compound	symmetry	theory	remark	net moment [μB/formula unit]
Mg3VO4	Pm-3m	r2SCAN+U	-	0.00
ZrZnAl6	P4/mmm	r2SCAN meta-GGA	-	0.00
Li6HfTi2N6	P-3	r2SCAN meta-GGA	-	0.00
YPSe3	P21/c	r2SCAN+rVV10	-	0.00
DyNbO4	C2/c	SCAN+rVV10	other calculations of this phase find no net moment	5.00
Mg2CrAu	Fm-3m	r2SCAN meta-GGA	-	0.00
L11 PdAg	-	r2SCAN+rVV10	-	0.00
Co4Ni4Pd	I4/mmm	r2SCAN meta-GGA	-	10.55